r2SCAN+rVV10 predicts that NaTaSeS (P63mc) has a volume of the conventional unit cell of 149.1 Å³ and a number of atoms in the cell of 8. PBEsol gives VW (#65) a volume of the conventional unit cell (4 atoms) of 57.36 Å³. r2SCAN gives Pb3SSe2 (#164) a volume of the conventional unit cell (6 atoms) of 171.0 Å³. PBE predicts that LaSc2AlN4 (P2/m) has a volume of the conventional unit cell (8 atoms) of 103.3 Å³. PBEsol gives MnPt2Sn (#225) a volume of the conventional unit cell of 257.2 Å³ and a number of atoms in the cell of 16. r2SCAN predicts that Y5RuAg4 (#123) has a volume of the conventional unit cell (10 atoms) of 229.1 Å³ and a volume per atom of 22.91 Å³. PBE gives SrMgGe (Pnma) a volume of the conventional unit cell of 314.5 Å³ and a number of atoms in the cell of 12. PET-MAD-S 1.6 (machine-learned potential) predicts that rhombohedral BaBiO3 has a volume of the conventional unit cell (hexagonal axes) of 495.6 Å³ and a number of atoms in the cell of 30.